Simulation summary

We ran the study of doping limits (r²SCAN, against HSE06's band edges) on hexagonal sodium strontium phosphide (NaSrP) in #189 and found that its n-type doping limit below the CBM is -0.07 eV, its E$_{F}$ − E$_{V}$ at the p-type doping limit is -0.21 eV and its lesser of the p-type doping limit above E$_{V}$ and the n-type doping limit below E$_{C}$ is -0.21 eV.
We ran the study of doping limits (r²SCAN, against HSE06's band edges) on monoclinic Cu$_{2}$CdSiTeS$_{3}$ in #8 and found that its n-type doping limit below the CBM is 0.81 eV, its E$_{F}$ − E$_{V}$ at the p-type doping limit is -0.07 eV and its larger of the n-type and p-type doping limits is 0.81 eV.